## Sc8CoZn2 (C2/m)
DFT (r2SCAN) results
largest on-site spin moment (sphere-integrated): 1.33 μB

## Tl3MnCl7 (P4/mbm)
r²SCAN+U+rVV10 results
E_form: -1.10 eV atom⁻¹

## Li4FeSi2O7 (Cc)
r²SCAN+U results
electron effective mass m*: 41.00 mₑ

## ZnCd2Se3 (P3m1), [0001] axis strained uniaxially by -2%
DFT (LDA) results
strain energy Es: 2.428 meV/atom
longitudinal stress in uniaxial tension (+) or compression (−): -1.499 GPa

## TiTaW6 (P4/mmm)
DFT (r2SCAN) results
Fermi-level density of states: 0.53 per eV per atom

## Nb3Ge(110) [Pm-3n] on top of BN(110) [F-43m]
r²SCAN+rVV10 results
shortest nearest-neighbor distance across the interface: 2.12 angstrom
interfacial dipole: -1.45 eV

## CsCl-type CsI
PET-OMAD, Reuss's bound at 300 K, on a structure that the potential relaxed and DFT didn't results
incompressibility: 10 GPa
expt.: bulk modulus 12.4 GPa (single crystal, 295 K, from single-crystal elastic constants)

## NiIr3Ga3 (Cmmm)
DFT (r2SCAN) results
Bader partial charge averaged over Ni sites: 0.20 e
Bader partial charge averaged over Ir sites: -0.80 e
Bader partial charge averaged over Ga sites: 0.74 e

## MgTaVRh3Sb3 (Cm)
SCAN results
mass per unit volume: 9.14 g/cm³

## Sr3MnSn2O9 (P-3m1)
r²SCAN+U results
calculated minimum direct band gap: 1.84 eV
calculated Eg (with SOC): 1.53 eV

## KMnHTe (Cmcm)
hybrid DFT (HSE06) results
calculated minimum direct band gap: 2.58 eV

## Y3Cu3Sb4 (I-43d)
DFT (r2SCAN) results
single-axis rms displacement u_rms (Y, 298 K): 0.090 angstrom
single-axis rms displacement u_rms (Cu, 298 K): 0.088 angstrom
single-axis rms displacement u_rms (Sb, 298 K): 0.076 angstrom

## Tl2W2O7 (P-1)
DFT (r2SCAN) results
magnetization M: 0.00 μB/atom

## Y3MnInS7 (P63), T = 600 K
DFT (r2SCAN) results
a-axis lattice thermal conductivity of a single 100 nm grain: 0.63 W/m·K
b-axis lattice thermal conductivity of a single 100 nm grain: 0.63 W/m·K
lattice thermal conductivity κL of an individual 100 nm crystallite along the c axis: 0.82 W/m·K

## AgGaSTe (Ima2), under an applied pressure of 4.5 GPa
HISS+SOC results
electron effective mass m*: 0.28 mₑ

## SrZnC2N4 (P21/m), sulfur at the nitrogen position (S_N) (site 2 of 3), 1-in-16 replacement
DFT (LDA) results
remark: doubtful
calculated largest Eg near the Fermi energy: 1.490 eV

## InGa3O6 (Cm), at 300 K
DFT (r2SCAN) results
median group speed of heat-carrying modes in the direction of best heat conduction: 2.2 km/s
median lifetime of heat-carrying phonons along the direction of highest thermal conductivity: 2.9 ps

## MgAuZn2Se4 (I-42m), (001) biaxial strain, ε∥ = +2.4%, ε⊥ = 0
BLYP results
electronic density of states near the Fermi level (within about 0.2 eV): 0.803 states/eV per atom
strain energy Es: 9.030 meV/atom
mean in-plane stress σ∥ (positive = tensile): 1.972 GPa

## Mg2Ge2As3P (C2)
DFT (r2SCAN) results
vibrational contribution to the free energy at 50 K: 38 meV/atom
vibrational contribution to the free energy at 100 K: 34 meV/atom
vibrational contribution to the free energy at 200 K: 18 meV/atom
vibrational contribution to the free energy at 600 K: -132 meV/atom
vibrational contribution to the free energy at 1000 K: -353 meV/atom

## Mg12RhZn6 (R-3)
DFT (r2SCAN) results
imaginary part of the dielectric constant due to interband transitions at 3 eV: 8.2
imaginary part of the dielectric constant due to interband transitions at 5 eV: 2.0

## NdNi2Bi2 (P4/nmm)
DFT (r2SCAN) results
imaginary part of the dielectric constant due to interband transitions at 3 eV: 13
imaginary part of the dielectric constant due to interband transitions at 5 eV: 12

## Mg6Ni16As7 (Fm-3m)
DFT (r2SCAN) results
unscreened Drude plasma frequency ħω_p: 3.43 eV
solar absorptivity of the opaque material: 41 %
luminous transmittance of a 10 nm thick film: 28 %
mean ε2 over 800–2500 nm (interband only, no Drude term): 39

## Mg3MoN4 (P2/c)
DFT (r2SCAN) results
mass per unit volume: 4.59 g/cm³
energy above the convex hull of competing phases: 102 meV/atom
atomisation energy per atom: 4.64 eV atom⁻¹

## KNa(OH)2 (I4/mcm)
r²SCAN + SOC results
energy separation of the spin-split valence bands: 0.00 meV
VB spin-splitting coefficient α: 0.00 eV Å
SOC-induced conduction-band spin splitting: 0.00 meV
spin-splitting parameter α of the conduction band: 0.00 eV Å